| Crystal | Symmetry | Functional | Result |
|---|---|---|---|
| TaZnAl | Amm2, No. 38 | DFT (r2SCAN) | Ta 5d partial density of states at the Fermi level per eV per Ta atom 0.40; Zn 3d partial density of states at the Fermi level per eV per Zn atom 0.009; Al 3p partial density of states at the Fermi level per eV per Al atom 0.075 |
| Y2NBr2Cl | C2/m, No. 12 | r²SCAN+rVV10 | electron occupation of the 4d subshell per yttrium atom 1.6; occupied Y 4d band centre relative to the VBM -2.45 eV; electron occupation of the 2p subshell per nitrogen atom 4.1; occupied N 2p band centre relative to the VBM -1.03 eV; electron occupation of the 4p subshell per bromine atom 5.4; occupied Br 4p band centre relative to the VBM -2.48 eV |